DFT results

Q: What does r2SCAN meta-GGA give for PdAl4Si [I41/amd]?
A: The field gradient Vzz (Pd) is 0.46 ×10²¹ V/m², the field gradient's asymmetry (Pd) is 0.00, the quadrupole coupling size (Pd) is 7.29 MHz, the highest NQR line (Pd) is 2.19 MHz, the field gradient Vzz (Al) is -2.40 ×10²¹ V/m² and the field gradient's asymmetry (Al) is 0.64.

Q: What does SevenNet-l3i5+D3(BJ) (machine-learned potential) give for AuPS2 [Pm] (remark: doubtful: it relaxed to a cell whose proportions differ from the given one's by over 8%)?
A: The volume is 20 Å³/atom.

Task: estimate the r2SCAN meta-GGA result for InN [F-43m] (temperature: 300 K).
Answer: frequency below which heat is carried (50%) 94 cm-1 and frequency below which heat is carried (90%) 162 cm-1

Q: What does r2SCAN meta-GGA give for ordered Mg<sub>0.25</sub>Zn<sub>0.75</sub>O [Cm]?
A: The Frohlich binding (hole) is 200 meV and the Frohlich binding (electron) is 68 meV.

Task: estimate the PBEsol + spin-orbit coupling result for HfCuGe [I4/mmm].
Answer: highest phonon energy 32 meV

Q: What does r2SCAN+rVV10 give for LaZnSbS [R-3m] (remark: without LO-TO splitting)?
A: The highest zone-center phonon frequency is 273 cm-1.

Q: What does DD-RSH-CAM give for the point defect K<sub>Ba</sub> in BaGaAlTe<sub>4</sub> [P4/nbm]?
A: The transition level above valence band (0/-1) is 0.07 eV and the transition level below conduction band (0/-1) is 1.92 eV.

Task: estimate the r2SCAN+rVV10 result for C<sub>19</sub>H<sub>17</sub>N [P2<sub>1</sub>].
Answer: electron density of states mass 7.1 m_e, effective density of conduction states at 300 K 4.8e+20 per cm³, distance to the next conduction band 0.00 eV, hole mass 14 m_e, hole density of states mass 9.9 m_e and effective density of valence states at 300 K 7.8e+20 per cm³